Simulation summary

## La2Cu3Ga4Ge in P-4m2, no. 115
DFT (r2SCAN) results
absorption of a small sphere in water (400 to 700 nm): 15 μm²/μm³
absorption of a small sphere in water (700 to 1350 nm): 5.6 μm²/μm³

## Ca2NiCoN2 in P4_2/mnm, no. 136
DFT (r2SCAN) results
reflectance (450 nm): 34 %
reflectance (550 nm): 42 %
reflectance (633 nm): 45 %
reflectance (650 nm): 45 %

## CuAg2Au9 in P4/mmm, no. 123
DFT (r2SCAN) results
permittivity at 633 nm (ε1): -11
permittivity at 633 nm (ε2): 2.7

## Cu2PdF8 in C2/m, no. 12
r²SCAN+rVV10 shifted to the HSE06 gap results
refractive index at 589 nm (along b): 2.03
refractive index at 589 nm (at 49° from c): 2.19
refractive index at 589 nm (at 36° from a): 2.30

## V(110)/Al-terminated Ti2AlN(0001)
r²SCAN+rVV10 results
work of separation: 3.98 J/m²
work of adhesion (at most twice the metal's surface energy): 3.98 J/m²
contact angle: 68.9 degrees
spacing: 2.18 Å

## Na18Mg18RhSnBi16 in P4mm, no. 99, (001)-oriented surface
DFT (r2SCAN) results
remark: on the first side of (001), next to Rh
barrier to splitting gaseous CH4 in r2SCAN: 0.64 eV
barrier to splitting adsorbed CH4 in r2SCAN: 0.76 eV
transition-state energy for splitting CH4 in r2SCAN: 0.64 eV

## La4InGe2 in I-42d, no. 122
DFT (r2SCAN) results
states at the Fermi level: 0.99 per eV per atom

## ordered Ge0.5Si0.5 in C2/m, no. 12
hybrid DFT (HSE06) results
computed least direct gap: 1.59 eV
computed band gap with spin-orbit coupling: 1.44 eV
measured: Ge0.5Si0.5 (alloy, amorphous): optical gap 1.45 eV (film, hydrogenated a-Si,Ge:H, about 50 at.% Ge, glow discharge, Tauc plot)

## K3SbSe3 in P2_13, no. 198
r²SCAN+rVV10 results
isochoric specific heat at 298 K: 0.356 J/(g K)

## ordered Sn0.625Si0.375 in P-4m2, no. 115
WC results
formation energy: 0.1 eV/atom

## Sc3Ni2In4 in P-6, no. 174
DFT (r2SCAN) results
colour CIELAB (L*): 78
colour CIELAB (a*): 1
colour CIELAB (b*): 2
colour CIELAB (C*): 3

## Mg4PdPt5 in Pmmm, no. 47
DFT (r2SCAN) results
mean interband ε2 from 800 to 2500 nm: 37

## ScFeCoSi2 in I-4m2, no. 119
DFT (r2SCAN) results
permittivity at 633 nm (ε1): -0.91
permittivity at 633 nm (ε2): 13

## ZnBe2O3 in Imm2, no. 44
DFT (r2SCAN) results
electronic permittivity by r2SCAN: 3.38

## SnGe in Imm2
DFT (PBEsol) results
lowest optical phonon at the zone centre (negative if imaginary): 32.00 cm⁻¹

## HfMoTe2Se2 in P-3m1, temperature: 300, bands: hse06, doping: 20
Boltzmann transport at a constant relaxation time (r²SCAN's bands fitted to HSE06's, with spin-orbit coupling) results
Seebeck coefficient with 10²⁰ electrons per cm³ at 300 K from the bands alone: -130 μV/K
conductivity mass with 10²⁰ electrons per cm³ at 300 K: 0.48 mₑ
complexity factor with 10²⁰ electrons per cm³ at 300 K: 3.9
peak power factor with electrons at 300 K for 10 fs: 10.6 μW/(cm K²)
peak power factor with electrons at 300 K for 10 fs along the best axis: 15.9 μW/(cm K²)
ratio of the best axis's peak power factor with electrons at 300 K to the worst axis's at that doping: 1000

## NiRuP in P4/nmm, no. 129
DFT (r2SCAN) results
colour CIELAB (L*): 78
colour CIELAB (a*): 0.00
colour CIELAB (b*): 8
colour CIELAB (C*): 8

## Zn3BeS4 in R3m, no. 160, hole-type charge carriers
r²SCAN + spin-orbit coupling results
Seebeck coefficient at 900 K (doping 1e+18 per cm³): 698 μV/K
Seebeck coefficient at 900 K (doping 1e+19 per cm³): 500 μV/K
Seebeck coefficient at 900 K (doping 1e+20 per cm³): 306 μV/K
Seebeck coefficient at 900 K (doping 1e+21 per cm³): 140 μV/K

## PrInO3 in Pnma
DFT (r2SCAN) results
electron density of states mass: 0.41 m_e
effective density of conduction states at 300 K: 6.6e+18 per cm³
distance to the next conduction band: 1.96 eV
hole mass: 1.3 m_e
hole density of states mass: 1.6 m_e
effective density of valence states at 300 K: 4.9e+19 per cm³

## ZrMoB3 in Cmcm
DFT (r2SCAN) results
interband ε2 (0.5 eV): 55
interband ε2 (0.75 eV): 41
interband ε2 (1 eV): 32
interband ε2 (1.25 eV): 30
interband ε2 (1.5 eV): 30
interband ε2 (2 eV): 25

## ordered Hg0.5Zn0.5Te in I-42d, no. 122
r²SCAN + spin-orbit coupling results
remark: The undoped crystal's own electrons and holes change the coefficient by 10 μV/K or more up to 10¹⁸ per cm³ at 600 K and up to 10¹⁹ at 900 K, and the second set's often at heavier doping and lower temperature too. Those values, of which some even have their sign reversed, hang on the gap, and on giving electrons and holes the same relaxation time. r2SCAN usually makes a gap too narrow. HSE06 gives these bands a gap of 0.79 eV
undoped Seebeck coefficient (a, 300 K): -496 μV/K
undoped Seebeck coefficient (a, 600 K): -242 μV/K
undoped Seebeck coefficient (a, 900 K): -161 μV/K
undoped Seebeck coefficient (c, 300 K): -486 μV/K
undoped Seebeck coefficient (c, 600 K): -234 μV/K
undoped Seebeck coefficient (c, 900 K): -152 μV/K

## BaIr2BP in I4mm, no. 107
DFT (r2SCAN) results
field gradient Vzz (Ba): -14.3 ×10²¹ V/m²
field gradient's asymmetry (Ba): 0.00
quadrupole coupling size (Ba): 81.6 MHz
highest NQR line (Ba): 40.8 MHz
field gradient Vzz (B): 1.21 ×10²¹ V/m²
field gradient's asymmetry (B): 0.00

## fcc Ni
vdW-DF2 results
net magnetic moment: 0.6 μB/atom
measured: saturation moment per atom 0.606 μB (extrapolated to 0 K)

## Y3Fe2Si4 in C2/m, no. 12
DFT (r2SCAN) results
resistivity times mean free path along worst axis: 74.4 ×10⁻¹⁶ Ω m²